Calculated properties

crystal  space group  theory  remark  result
orthorhombic Ni2Fe  Cmcm  EAM (force field)  -  conventional cell volume (Z = 4) 126.1 Å³; volume per atom 10.51 Å³
monoclinic Ti4GdC2O4  P2/c  r2SCAN  -  conventional cell volume 252.3 Å³; number of atoms in the cell 22
cubic KCs7F8  Fm-3m  r2SCAN  -  conventional cell volume 1677 Å³; number of formula units Z 4
trigonal HgZn2Mg3S6  P3m1  B3PW91  -  conventional cell volume 268.9 Å³; number of formula units Z 1
orthorhombic TiCrHfN3  Imm2  PBE  -  conventional cell volume (Z = 2) 122.4 Å³; volume per atom 10.20 Å³
tetragonal TiZrCa2O6  I4/m  PBEsol  -  conventional cell volume 239.3 Å³; number of formula units Z 2
CrAlF5  Immm  MACE-MPA-0 (machine-learned potential)  -  conventional cell volume 174.0 Å³; number of formula units Z 2; volume per atom 12.43 Å³
rhombohedral In2S3 (indium sulfide)  R-3m  optB86b-vdW  -  conventional cell volume (hexagonal axes) 336.8 Å³; number of formula units Z 3
NaAlGe  P4/nmm  PBE  -  conventional cell volume (6 atoms) 130.8 Å³
tetragonal In2Sc3N5  I4/mmm  r2SCAN+D3(BJ)  -  conventional cell volume 235.2 Å³; number of atoms in the cell 20
GeSSe  P3m1  r2SCAN+D3(BJ)  -  conventional cell volume 63.58 Å³; number of formula units Z 1
RuGe  Pm-3m  PBE  -  conventional cell volume (2 atoms) 27.93 Å³
cubic Cr4CuMgSe8  F-43m  PBE  -  conventional cell volume 1187 Å³; number of formula units Z 4; volume per atom 21.20 Å³
rhombohedral CoNiO2  R-3m  r2SCAN  -  conventional cell volume (hexagonal axes) 113.5 Å³; number of formula units Z 3; volume per atom 9.460 Å³
MgGa2SnN4  Pmn21  r2SCAN  -  conventional cell volume 201.4 Å³; number of atoms in the cell 16
monoclinic PdNiP4  P2/m  PBEsol  -  conventional cell volume (Z = 1) 87.90 Å³; volume per atom 14.65 Å³
orthorhombic Sm2Te3 (samarium(III) telluride)  Pnma  r2SCAN  -  conventional cell volume (Z = 4) 639.4 Å³
Ni2Pt7Zn7Ga2  Cmmm  r2SCAN  -  conventional cell volume 494.6 Å³; number of atoms in the cell 36
orthorhombic Bi2Rb8Se  Immm  r2SCAN+rVV10  -  conventional cell volume (22 atoms) 976.1 Å³
tetragonal CuRh8  I4/mmm  SevenNet-l3i5 (machine-learned potential)  -  conventional cell volume (Z = 2) 252.4 Å³
orthorhombic Pd2NiY7  Cmc21  r2SCAN  -  conventional cell volume (Z = 4) 1062 Å³
tetragonal IrLaGe3  I4mm  r2SCAN  -  conventional cell volume (Z = 2) 199.8 Å³
trigonal Co2IrTi3  P-3m1  PBEsol  -  conventional cell volume (Z = 2) 161.2 Å³
Mn3FeIr2  Amm2  r2SCAN  -  conventional cell volume 162.6 Å³; number of formula units Z 2
trigonal Ag2CaS2  P-3m1  HSE06  -  conventional cell volume 104.4 Å³; number of formula units Z 1
trigonal MgSiF6 (magnesium hexafluorosilicate)  P312  r2SCAN0  -  conventional cell volume (Z = 1) 80.32 Å³
tetragonal Cu3K4Cl8  I4/mmm  r2SCAN+rVV10  -  conventional cell volume (Z = 2) 789.0 Å³
monoclinic Al2GaScN4  Cm  LDA  -  conventional cell volume 182.0 Å³; number of formula units Z 2
MgZn3S2Se2  R3m  SCAN+rVV10  doubtful: the cell isn't fully relaxed  conventional cell volume (hexagonal axes) 516.6 Å³; number of formula units Z 3; volume per atom 21.53 Å³
rhombohedral Fe3CrO6  R3  PBE+U  -  conventional cell volume (hexagonal axes, Z = 3) 311.7 Å³; volume per atom 10.39 Å³
tetragonal CuRhMg4  I422  HSEsol  -  conventional cell volume (Z = 2) 213.0 Å³; volume per atom 17.75 Å³
cubic GaIn8Pt3  Pm-3m  PBEsol  -  conventional cell volume 264.2 Å³; number of formula units Z 1